{"formula": "Y3MnGaS7", "sg": "P63", "xc": "r²SCAN", "bulk modulus [GPa]": 62}